G0W0@r²SCAN gives tetragonal Au4 Nb1 (I4/m) (start: r²SCAN) a lifetime of electrons at 2 eV by G0W0 of 2.4 fs, an inelastic mean free path of electrons at 2 eV by G0W0 of 1.4 nm, a lifetime of holes at 2 eV by G0W0 of 6.9 fs, an inelastic mean free path of holes at 2 eV by G0W0 of 3.2 nm and an inelastic mean free path of electrons at 5 eV by G0W0 of 1.1 nm. G0W0@r²SCAN gives D019 Ti3In (P63/mmc) a lifetime of electrons at 2 eV by G0W0 of 3.4 fs, an inelastic mean free path of electrons at 2 eV by G0W0 of 0.6 nm, an inelastic mean free path of electrons at 5 eV by G0W0 of 0.3 nm, a lifetime of holes at 2 eV by G0W0 of 2.4 fs and an inelastic mean free path of holes at 2 eV by G0W0 of 0.6 nm. G0W0@r²SCAN predicts that trigonal Al2 C1 Ga1 (P3m1) has a lifetime of electrons at 2 eV by G0W0 of 12.7 fs, an inelastic mean free path of electrons at 2 eV by G0W0 of 14.6 nm, an inelastic mean free path of electrons at 5 eV by G0W0 of 3.1 nm, a lifetime of holes at 2 eV by G0W0 of 7.5 fs and an inelastic mean free path of holes at 2 eV by G0W0 of 5.4 nm. G0W0@r²SCAN predicts that rhombohedral Ca1 Sc1 Te2 (R-3m) has a lifetime of electrons at 2 eV by G0W0 of 1.5 fs, an inelastic mean free path of electrons at 2 eV by G0W0 of 0.3 nm and an inelastic mean free path of electrons at 5 eV by G0W0 of 0.7 nm.